| Formula | Symmetry | System | Theory | Remark | Result | observed |
|---|---|---|---|---|---|---|
| amorphous P13Sb8S79 | - | - | r²SCAN+rVV10 | a learned potential made the glass | density 2.385 g/cm³; Young's modulus 11.227 GPa; mean bond length 2.187 Å; formation energy -0.090 eV/atom | - |
| lanthanum yttrium selenide LaY4Se5 | C2/m | - | DFT-r2SCAN | - | bulk modulus 81 GPa | - |
| amorphous 90SiO2·10MgO | - | - | r²SCAN+rVV10 | a learned potential made the glass | harmonic heat capacity (100 K) 0.265 J/(g K); harmonic heat capacity (150 K) 0.419 J/(g K); harmonic heat capacity (200 K) 0.548 J/(g K); harmonic heat capacity (250 K) 0.656 J/(g K); harmonic heat capacity (300 K) 0.747 J/(g K); harmonic heat capacity (400 K) 0.885 J/(g K) | - |
| GaSb/Al0.875In0.125Sb heterojunction on a (001) GaSb substrate | - | - | HSE06 + spin-orbit coupling | - | electron barrier from the first layer into the second 0.429 eV; hole barrier from the first layer into the second 0.334 eV; computed first layer's gap 0.589 eV; computed second layer's gap 1.352 eV | - |
| aluminum nitride AlN | P4_2/mnm | pressurized to 6 GPa | HSE06+BSE | - | refractive index at 589 nm with excitons 2.130 | AlN (phase not stated) at ambient pressure: refractive index = 2.2 (single crystal, approximate, nearly constant over 400-600 nm) |
| Al2SSe2 | Imm2 | - | DFT-HSE06 | - | computed band gap 3.26 eV | - |
| silver manganese chromium sulfide Ag2MnCr2S6 | C2/m | 600 K | DFT-r2SCAN | - | frequency below which heat is carried (50%) 107 cm-1; frequency below which heat is carried (90%) 196 cm-1 | - |
| AlSiTe | R-3m | - | DFT-HSE06 | - | computed least direct gap 1.98 eV; computed band gap with spin-orbit coupling 1.61 eV | - |
| Ca2LaGa6 intermetallic | P6/mmm | - | DFT-r2SCAN | - | elastic constant (C11) 152 GPa; elastic constant (C12) 36.6 GPa; elastic constant (C13) 19.6 GPa; elastic constant (C33) 95.2 GPa; elastic constant (C44) 35.9 GPa | - |
| ScCo2Ag | P4/mmm | - | r²SCAN+SOC | - | net magnetic moment 0.44 μB per atom | - |
| V4OF11 | P1 | - | r²SCAN+U | - | mean Bader charge (V) 2.20 e; mean Bader charge (O) -0.91 e; mean Bader charge (F) -0.72 e | - |
| Au2RhIn intermetallic | I-4m2 | - | DFT-r2SCAN | - | colour CIELAB (L*) 76; colour CIELAB (a*) 0.00; colour CIELAB (b*) 4; colour CIELAB (C*) 4 | - |
| Ba2H3At | P-3m1 | - | DFT-HSE06 | - | computed band gap 3.09 eV | - |
| Rb3Cr2NpSe6 | C2/m | - | DFT-HSE06 | - | computed least direct gap 1.41 eV | - |
| LiSiAsO5 | P-1 | - | DFT-HSE06 | - | computed band gap 5.84 eV | - |
| C12H4O2S5 | P-1 | - | r²SCAN+rVV10 | - | formation energy 0.05 eV per atom | - |
| orthorhombic Ru2Ge3 | - | As atom occupying a Ge lattice site (As_{Ge}), 8d site (0.07, 0.22, 0.96), growth conditions most favorable to the defect | r²SCAN with HSE06 band edges | - | formation energy with Fermi level at valence band top (charge +1) 0.01 eV; formation energy with Fermi level at valence band top (charge 0) 0.88 eV | - |
| cesium gold hydride Cs2AuH5 | I4mm | (001) plane strained biaxially by -3% | SevenNet-l3i5 (machine-learned potential) | - | volume 22.3 Å³ per atom | - |
| CuMg2GeSe4 | I-42m | - | r²SCAN+rVV10 | - | shear modulus 7.2 GPa; Young's modulus 20.8 GPa; Poisson ratio 0.44; density 4.20 g/cm³; hydrostatic bulk modulus 53.8 GPa; universal anisotropy index 12 | - |
| Ca4SbTe3 | Pm-3m | - | r²SCAN+rVV10 | - | colour CIELAB (L*) 47; colour CIELAB (a*) -1; colour CIELAB (b*) -14; colour CIELAB (C*) 14 | - |
| chromium vanadium sulfide CrVS3 | P2_1/m | 300 K | DFT-r2SCAN | - | median speed (heat carriers along the best direction) 2.5 km/s; median lifetime (heat carriers along the best direction) 13 ps | - |
| TiMnIrSi | F-43m | at 300 K | DFT-r2SCAN | - | median free path (heat carriers) 59 nm; median speed (heat carriers) 3.1 km/s; median lifetime (heat carriers) 16 ps | - |
| KN2H6I | C2/c | - | r²SCAN+rVV10 | - | formation energy -0.62 eV per atom | - |
| niobium platinum silicide Nb2PtSi2 | C2/m | Au atom occupying a Pt lattice site (Au_{Pt}), substitution level 1/6 | DFT-PBEsol | - | density of states within about 0.4 eV of the Fermi level 0.448 states/eV per atom | - |